| formula | symmetry | functional | result |
|---|---|---|---|
| hexagonal zinc monoselenide | - | PBE | unit cell volume (4 atoms) 94.63 Å³ |
| C$_{17}$H$_{16}$N$_{4}$O$_{2}$ | P$\bar{1}$, no. 2 | r2SCAN+rVV10 | volume of the unit cell 720.7 Å³; number of formula units Z 2; volume per atom 9.240 Å³ |
| Al$_{2}$ZnAgSr | Imm2, no. 44 | PET-MAD-S 1.6 (machine-learned potential) | cell volume V (Z = 2) 213.7 Å³; volume per atom 21.37 Å³ |
| In$_{2}$Au$_{2}$Sb | P$\bar{3}$m1, no. 164 | r2SCAN | volume of the conventional unit cell (5 atoms) 120.6 Å³ |
| Ca$_{4}$Se$_{3}$ | R$\bar{3}$m, no. 166 | PBEsol | cell volume V (hexagonal axes, 21 atoms) 587.2 Å³ |
| In$_{4}$As$_{3}$Bi | P$\bar{4}$3m, no. 215 | MACE-MPA-0 (machine-learned potential) | volume of the conventional unit cell (Z = 1) 258.8 Å³ |
| In3GaP4 | Amm2 | r2SCAN | volume of the unit cell (16 atoms) 410.2 Å³ |
| NiAgIn2 | P21/m | PBEsol | unit cell volume (Z = 2) 143.0 Å³ |
| Rb3Ce2PuS6 | C2/m | r2SCAN+rVV10 | unit-cell volume 700.8 Å³; number of formula units Z 2 |
| ytterbium (Yb) | Im$\bar{3}$m, no. 229 | r2SCAN+D3(BJ) | unit cell volume (2 atoms) 73.78 Å³ |
| Sn$_{6}$Ag$_{4}$AuCo | P$\bar{3}$m1, no. 164 | PBEsol | volume of the conventional unit cell 254.9 Å³; number of atoms in the cell 12 |
| Ti$_{2}$LaSrO$_{6}$ | I$\bar{4}$2m, no. 121 | MACE-MPA-0 (machine-learned potential) | unit cell volume (20 atoms) 246.6 Å³; volume per atom 12.33 Å³ |